{"formula": "CaHf2P3", "sg": "P-3m1", "xc": "r2SCAN meta-GGA", "energy above hull (E_hull) [meV/atom]": 0.0, "E_coh [eV per atom]": 5.61, "total density of states (TDOS) at E_F [per eV per atom]": 0.23, "unenhanced Sommerfeld coefficient γ [mJ/(mol K²)]": 3.30, "theoretical density [g/cc]": 6.86, "energy of formation including the spin-orbit interaction [eV per atom]": -1.447}
{"formula": "Mg3NbAu4", "sg": "P4/mmm", "xc": "PBEsol+DMFT", "electronic specific-heat coefficient γ [mJ/(mol K²)]": 8.480}
{"formula": "In2Zr3Te6", "sg": "C2/m", "case": "element: In", "xc": "r2SCAN, harmonic", "ratio of the frequencies just above and just below the lowest phonon gap in r2SCAN (1 for a gapless spectrum)": 1.08, "r2SCAN ZPE [meV/atom]": 18.5, "r2SCAN vibrational entropy at 298 K [J/(mol K)]": 519, "average vibrational frequency of In (r2SCAN) [cm⁻¹]": 53, "⟨F⟩_In (r²SCAN) [N/m]": 22}
{"formula": "V2AlB6", "sg": "P6/mmm", "xc": "r2SCAN, harmonic, at constant volume", "harmonic heat capacity C_V at 298 K (r2SCAN) [J/(mol K)]": 133.2}